Compound; Space group; Functional; Result
Zn3CoAl8O16; No. 115; r2SCAN+U; "average QTAIM charge of Zn 1.33 e; average QTAIM charge of Co 1.37 e; average QTAIM charge of Al 2.58 e; average QTAIM charge of O -1.63 e"
CuCdCl4; No. 15; r2SCAN+U+rVV10; "average QTAIM charge of Cu 1.02 e; average QTAIM charge of Cd 1.21 e; average QTAIM charge of Cl -0.56 e"